## Sn2ZrS2Se4 (space group P3m1)
r2SCAN+D3(BJ) results
cell volume V (9 atoms): 225.0 Å³

## Al2ScN3 (space group P3m1)
PET-MAD-S 1.6 (machine-learned potential) results
cell volume V: 140.5 Å³
number of atoms in the cell: 12

## PbAl (space group R-3m)
PET-OMAD-S (machine-learned potential) results
cell volume V (hexagonal axes): 147.4 Å³
number of atoms in the cell: 6

## Fe5B2S (space group I4/mcm)
r²SCAN results
cell volume V (32 atoms): 317.4 Å³
volume per atom: 9.920 Å³

## GaNiIrMg (space group I-4m2)
BEEF-vdW results
remark: doubtful: it relaxed to a cell whose proportions differ from the given one's by over 8%
cell volume V: 112.3 Å³
number of atoms in the cell: 8

## Co2Ta (space group Fd-3m)
r²SCAN results
remark: doubtful
cell volume V: 308.1 Å³
number of formula units Z: 8
volume per atom: 12.84 Å³

## AuTaF6 (space group R-3)
r²SCAN results
cell volume V (hexagonal axes): 391.7 Å³
number of atoms in the cell: 24

## SnHfO4 (space group Cmmm)
BEEF-vdW results
cell volume V: 153.1 Å³
number of atoms in the cell: 12

## CrF6 (chromium(VI) fluoride) (space group R-3)
rVV10 results
cell volume V (hexagonal axes, Z = 3): 265.7 Å³

## GaInSe2 (space group I222)
MACE-MPA-0 (machine-learned potential) results
cell volume V (16 atoms): 427.8 Å³

## SrPd3B2 (space group P6/mmm)
GGA-PBEsol results
cell volume V: 84.24 Å³
number of formula units Z: 1

## Sc2ZnS4 (space group Pnma)
r²SCAN results
cell volume V: 579.6 Å³
number of formula units Z: 4